1. beta-cristobalite silica (I-42d): GGA-PBEsol CBM effective mass 0.55 m_0; vs observed: SiO2 (amorphous): electron mass 0.5 m_e (film, tunnelling effective mass, thermally grown thin oxide, Fowler-Nordheim tunnelling)
2. tetragonal Be1 H4 Mg1 (I-4): HSE magnetic moment per atom 0.00 Bohr magnetons per atom